Q: What does DFT-r2SCAN give for hexagonal Ba2Sr3InGa5 (space group P-6m2)?
A: The average Ba Bader charge is 1.05 e, the average Sr Bader charge is 1.26 e, the average In Bader charge is -2.20 e and the average Ga Bader charge is -0.74 e.

Q: What does DFT-r2SCAN give for monoclinic Sc6Sb2As3Te (space group C2/m)?
A: The average Sc Bader charge is 1.63 e, the average Sb Bader charge is -1.56 e, the average As Bader charge is -1.78 e and the average Te Bader charge is -1.31 e.

Q: What does r2SCAN+rVV10 give for BaZnGeSe4 (space group Ama2)?
A: The average Ba Bader charge is 1.50 e, the average Zn Bader charge is 0.82 e, the average Ge Bader charge is 1.04 e and the average Se Bader charge is -0.84 e.

Task: estimate the DFT-r2SCAN result for monoclinic NiPt8Ga2 (space group C2/m).
Answer: average Ni Bader charge 0.51 e, average Pt Bader charge -0.31 e and average Ga Bader charge 0.98 e

Q: What does r2SCAN+rVV10 give for orthorhombic CsYCoS3 (space group Cmcm)?
A: The average Cs Bader charge is 0.82 e, the average Y Bader charge is 2.01 e, the average Co Bader charge is 0.83 e and the average S Bader charge is -1.22 e.

Task: estimate the r2SCAN+rVV10 result for monoclinic UCl3F (space group C2/m).
Answer: average U Bader charge 2.54 e, average Cl Bader charge -0.61 e and average F Bader charge -0.72 e

Task: estimate the DFT-r2SCAN result for monoclinic CsN3S2O4 (space group P21/c).
Answer: average Cs Bader charge 0.93 e, average N Bader charge -0.16 e, average S Bader charge 2.40 e and average O Bader charge -1.32 e

Task: estimate the DFT-r2SCAN result for Ti2Au3Al (space group P2/m).
Answer: average Ti Bader charge 1.42 e, average Au Bader charge -1.54 e and average Al Bader charge 1.76 e